DFT results

## Mg2PrNiAu (P4/nmm)
GGA-PBE results
unit cell volume (Z = 2): 212.7 Å³

## NbCo2B (Pnma)
r²SCAN results
unit cell volume (16 atoms): 169.9 Å³

## Ti4Mo3WC4N4 (P3m1)
MACE-MPA-0 (machine-learned potential) results
unit cell volume (16 atoms): 162.5 Å³
volume per atom: 10.16 Å³

## SrPd2Au10 (Fmmm)
r²SCAN results
unit cell volume (52 atoms): 983.3 Å³

## Zr2AlC MAX phase (P63/mmc)
GGA-PBE results
unit cell volume: 139.5 Å³
number of formula units Z: 2
volume per atom: 17.44 Å³

## Ba3Sr3B2P2O6 (P-6m2)
MACE-MPA-0 (machine-learned potential) results
unit cell volume: 331.7 Å³
number of atoms in the cell: 16
volume per atom: 20.73 Å³

## ZnPb3Si2 (Pn-3m)
WC results
unit cell volume: 313.3 Å³
number of atoms in the cell: 12
volume per atom: 26.11 Å³

## RbNaO6 (C2/m)
r²SCAN results
unit cell volume (16 atoms): 240.2 Å³

## La3PbO (Pm-3m)
r2SCAN+rVV10 results
unit cell volume (Z = 1): 129.2 Å³
volume per atom: 25.84 Å³

## Ti2VCoZnSi (Cmcm)
r²SCAN results
unit cell volume: 2003 Å³
number of atoms in the cell: 144

## LiNi2Sn (Fm-3m)
PET-OMAD-S (machine-learned potential) results
unit cell volume (16 atoms): 207.1 Å³

## TiBi2 (Pnma)
PET-OMat-S (machine-learned potential) results
unit cell volume (Z = 4): 304.5 Å³